Q: What does r²SCAN+rVV10 give for the (10-10) surface of WCo4Al in P-3m1 (4.0 Å film)?
A: The work function Φ is 4.55 eV.

Task: estimate the r²SCAN result for the (011) facet of CoMo2B2 in Immm (MoB termination above Co).
Answer: work function Φ 3.88 eV

Q: What does HSE give for a 2D slab of CrSbS4 (remark: not the ground state; doubtful: this k-mesh is coarse for a metal)?
A: The work function Φ is 6.86 eV.

Q: What does r²SCAN give for the (001) facet of Zr3Si in P4_2/n (Zr (out of ZrSi) termination above Si (out of ZrSi), Zr, Zr, Zr, Zr, ZrSi, ZrSi and Zr)?
A: The work function Φ is 3.78 eV.

Task: estimate the r²SCAN result for the (10-17) facet of W5Ta2 in R-3m.
Answer: work function Φ 4.82 eV

Task: estimate the MS1 result for the (110) facet of Au3Ca2Sr in P4/mmm (12.9 Å film).
Answer: work function Φ 2.70 eV

Q: What does r²SCAN give for the (110) facet of PdPtFe2 in P4/mmm (3.8 Å film)?
A: The work function Φ is 4.81 eV.

Q: What does r²SCAN give for the (100) facet of Ni3B (trinickel boride) in Pnma (Ni termination above B)?
A: The work function Φ is 4.94 eV.